Calculated properties

Task: estimate the r²SCAN result for NiAuBi2 (space group P-3m1).
Answer: nearest-neighbour bond length d(Ni–Au) 2.73 angstrom and nearest-neighbour bond length d(Ni–Bi) 2.77 angstrom

Q: What does r²SCAN give for SrAuIn6 (space group #123)?
A: The In–In nearest-neighbor distance is 2.76 angstrom, the nearest-neighbour bond length d(Au–In) is 2.88 angstrom and the nearest-neighbour bond length d(Sr–In) is 3.70 angstrom.

Q: What does r²SCAN give for Ca2IrInN (space group #123)?
A: The nearest-neighbour bond length d(Ir–N) is 1.90 angstrom, the nearest-neighbour bond length d(Ca–N) is 2.56 angstrom and the nearest-neighbour bond length d(Ca–In) is 3.19 angstrom.

Task: estimate the r²SCAN result for Ag2CoV2Se6 (space group #12).
Answer: nearest-neighbour bond length d(Co–Se) 2.39 angstrom, nearest-neighbour bond length d(V–Se) 2.42 angstrom and nearest-neighbour bond length d(Ag–Se) 2.49 angstrom

Task: estimate the r2SCAN+rVV10 result for CsC3N3Se3 (space group #15).
Answer: nearest-neighbour bond length d(C–N) 1.16 angstrom, nearest-neighbour bond length d(C–Se) 1.81 angstrom and nearest-neighbour bond length d(Cs–N) 3.15 angstrom

Task: estimate the r2SCAN+rVV10 result for Ag4Sn3Se8 (space group R-3m).
Answer: nearest-neighbour bond length d(Ag–Se) 2.53 angstrom, Ag–Ag nearest-neighbor distance 2.72 angstrom and nearest-neighbour bond length d(Sn–Se) 2.72 angstrom

Task: estimate the r²SCAN result for Hf4Mn3Co (space group P2/m).
Answer: nearest-neighbour bond length d(Hf–Co) 2.72 angstrom and nearest-neighbour bond length d(Hf–Mn) 2.74 angstrom

Q: What does r²SCAN give for SrAgSn (space group Pnma)?
A: The nearest-neighbour bond length d(Ag–Sn) is 2.84 angstrom and the nearest-neighbour bond length d(Sr–Ag) is 3.36 angstrom.

Q: What does r²SCAN give for Al2CO (space group #33)?
A: The nearest-neighbour bond length d(Al–C) is 1.90 angstrom and the nearest-neighbour bond length d(Al–O) is 1.93 angstrom.

Q: What does r2SCAN+U+rVV10 give for Tl3MoBr2Cl6 (space group #2)?
A: The nearest-neighbour bond length d(Mo–Cl) is 2.44 angstrom, the nearest-neighbour bond length d(Tl–Br) is 2.55 angstrom and the nearest-neighbour bond length d(Tl–Cl) is 2.81 angstrom.

Q: What does r²SCAN give for ZnGeO3 (space group #38)?
A: The nearest-neighbour bond length d(Ge–O) is 1.72 angstrom and the nearest-neighbour bond length d(Zn–O) is 2.01 angstrom.

Task: estimate the r2SCAN+rVV10 result for Rb3CuMg2Br9 (space group #12).
Answer: nearest-neighbour bond length d(Cu–Br) 2.40 angstrom, nearest-neighbour bond length d(Mg–Br) 2.61 angstrom and nearest-neighbour bond length d(Rb–Br) 3.42 angstrom

Task: estimate the r²SCAN result for Li4NpO5 (space group #87).
Answer: nearest-neighbour bond length d(Np–O) 1.99 angstrom and nearest-neighbour bond length d(Li–O) 2.02 angstrom

Task: estimate the r²SCAN result for Ag4Au3 (space group #12).
Answer: Ag–Ag nearest-neighbor distance 2.72 angstrom, nearest-neighbour bond length d(Ag–Au) 2.77 angstrom and Au–Au nearest-neighbor distance 2.79 angstrom

Q: What does r2SCAN+U give for Ba4SrU3O12 (space group C2)?
A: The nearest-neighbour bond length d(U–O) is 2.06 angstrom, the nearest-neighbour bond length d(Sr–O) is 2.42 angstrom and the nearest-neighbour bond length d(Ba–O) is 2.66 angstrom.

Q: What does r²SCAN give for La5Zn4Sn (space group #123)?
A: The nearest-neighbour bond length d(La–Zn) is 3.21 angstrom and the nearest-neighbour bond length d(La–Sn) is 3.42 angstrom.